Simulation summary

We ran RPBE on tongbaite (chrome carbide) and found that its total magnetic moment is 0.00 μB per formula unit.

We ran r2SCAN on La$_{3}$Sb in Pm-3n, No. 223 and found that its total spin moment is 0.00 μB per formula unit.

When V$_{3}$MnSe$_{8}$ in R-3m, No. 166 is calculated with rev-vdW-DF2 (remark: not the ground state), the magnetic moment is 4.81 μB/formula unit.

We ran r2SCAN on Ti5N6 in Cmc21 and found that its total magnetic moment is 0.00 μB/formula unit.

We ran r2SCAN on Zn$_{2}$GeN$_{2}$ in P3m1, No. 156 and found that its magnetic moment is 0.00 μB per formula unit.

When ScCr$_{2}$HfS$_{6}$ in R3, No. 146 is calculated with r2SCAN, the magnetic moment is 7.0 μB/formula unit.

We ran r2SCAN on Ho2Ni2Si in C2/c (remark: 4f moments left out) and found that its total spin moment is 0.00 μB per formula unit.

We ran r2SCAN on YbMgGa in Pnma, No. 62 and found that its net moment per formula unit is 0.00 μB.

When Co$_{5}$Si in P2/m, No. 10 is calculated with PBEsol (remark: doubtful: it relaxed to a cell whose proportions differ from the given one's by over 8%; another spin order may be lower), the magnetic moment is 5.78 μB per formula unit.

We ran r2SCAN+rVV10 on KHg(OCN)3 in P21/c and found that its net moment per formula unit is 0.00 μB.

We ran r2SCAN on MnFe6Co in P4/mmm and found that its net magnetic moment is 0.00 μB/formula unit.

We ran r2SCAN on BaGd$_{2}$PtO$_{5}$ in P4/mbm, No. 127 and found that its total magnetic moment is 0.00 μB per formula unit.

When Ni3O4 in Fd-3m is calculated with AM05 (remark: doubtful), the net magnetic moment is 0.08 μB per formula unit.

We ran r2SCAN on tristrontium magnesium disilicate in C2/c, No. 15 and found that its magnetic moment per formula unit is 0.00 μB.

We ran r2SCAN on Mn6Sn in C2/m and found that its magnetic moment is 0.00 μB/formula unit.

When ZrVS$_{4}$ in Pc, No. 7 is calculated with OFR2 (remark: another spin order may be lower), the total magnetic moment is 1.00 μB/formula unit.